- crystalline Ta3ZrC4/a-ZrO2 interface, interfacial oxygen 7 nm⁻²: r2SCAN with HSE06 band edges (remark: a learned potential made the glass; doubtful) ΦBp 4.11 eV
- In3Hf/a-Al2O3 interface: r2SCAN with HSE06 band edges (remark: a learned potential made the glass; doubtful) ΦBp 4.36 eV
- Zn3Rh/a-ZrO2 interface: r2SCAN with HSE06 band edges (remark: a learned potential made the glass; doubtful) ΦBp 3.97 eV
- a-Si0.6Zr0.4O1.71N0.19 on top of GaN: r2SCAN with hybrid band edges (remark: a learned potential made the glass) VBO (barrier for holes) 0.953 eV
- Mn3Mg on amorphous SiO2: r2SCAN with HSE06 band edges (remark: a learned potential made the glass; doubtful) ΦBp 5.764 eV
- Cd on amorphous Al2O3: r2SCAN with HSE06 band edges (remark: a learned potential made the glass; doubtful) ΦBp 4.576 eV
- crystalline Mo3Re/a-HfSiO4 interface, interfacial oxygen 2 nm⁻²: r2SCAN with HSE06 band edges (remark: a learned potential made the glass; doubtful) ΦBp 4.226 eV
- crystalline Zr3TiN4/a-HfO2 interface, interfacial oxygen 2 nm⁻²: r2SCAN with HSE06 band edges (remark: a learned potential made the glass; doubtful) ΦBp 3.96 eV
- crystalline AlTi/a-Al2O3 interface, interfacial oxygen 4.5 nm⁻²: r2SCAN with HSE06 band edges (remark: a learned potential made the glass; doubtful) ΦBp 4.804 eV
- Ca2N on top of β-Ga2O3(100): r2SCAN with HSE06 band edges (remark: this method failed its lab check) ΦBp 4.16 eV
- largely disordered Sc3Tl/a-Al2O3 interface, interfacial oxygen 7 nm⁻²: r2SCAN with HSE06 band edges (remark: a learned potential made the glass; doubtful) ΦBp 5.313 eV
- a-Ta0.7Sc0.3O2.2 on top of 4H-SiC: r2SCAN with hybrid band edges (remark: a learned potential made the glass) VBO (barrier for holes) 2.204 eV
- amorphous Nb0.6Al0.4O2.1 on GaN: r2SCAN with hybrid band edges (remark: a learned potential made the glass) VBO (barrier for holes) 1.272 eV
- amorphous Ti0.8Ga0.2O1.63N0.18 on GaN: r2SCAN with hybrid band edges (remark: a learned potential made the glass) VBO (barrier for holes) 0.572 eV
- amorphous La0.6Ga0.4O1.5 on 4H-SiC: r2SCAN with hybrid band edges (remark: a learned potential made the glass) VBO (barrier for holes) 1.928 eV
- Cu on amorphous Al2O3: r2SCAN with HSE06 band edges (remark: a learned potential made the glass; doubtful) ΦBp 4.25 eV
- largely disordered Y/a-ZrO2 interface: r2SCAN with HSE06 band edges (remark: a learned potential made the glass; doubtful) ΦBp 4.396 eV
- a-In0.6Hf0.4O1.7 on top of GaN: r2SCAN with hybrid band edges (remark: a learned potential made the glass) VBO (barrier for holes) 1.112 eV
- largely disordered CdTi on amorphous ZrO2 with 7 O/nm² between them: r2SCAN with HSE06 band edges (remark: a learned potential made the glass; doubtful) ΦBp 4.149 eV
- Zr3W on amorphous SiO2: r2SCAN with HSE06 band edges (remark: a learned potential made the glass; doubtful) ΦBp 5.65 eV
- CoSr/a-ZrO2 interface: r2SCAN with HSE06 band edges (remark: a learned potential made the glass; doubtful) ΦBp 4.381 eV
- Cd(0001) [P63/mmc] on PoO2(111) [Fm-3m]: r2SCAN+rVV10 with HSE06 band edges (remark: this method failed a lab check: a barrier's change between two metals on one substrate) ΦBp 2.68 eV
- a-Ta0.8Mg0.2O1.6N0.4 on top of GaN: r2SCAN with hybrid band edges (remark: a learned potential made the glass) VBO (barrier for holes) 0.421 eV
- a-Be0.6Hf0.4O1.4 on top of GaN: r2SCAN with hybrid band edges (remark: a learned potential made the glass) VBO (barrier for holes) 1.333 eV
- a-Y0.9Hf0.1O1.13N0.28 on top of GaN: r2SCAN with hybrid band edges (remark: a learned potential made the glass) VBO (barrier for holes) -0.392 eV
- crystalline IrZn on amorphous Al2O3: r2SCAN with HSE06 band edges (remark: a learned potential made the glass; doubtful) ΦBp 3.60 eV
- Lu3Ba/a-HfSiO4 interface: r2SCAN with HSE06 band edges (remark: a learned potential made the glass; doubtful) ΦBp 5.162 eV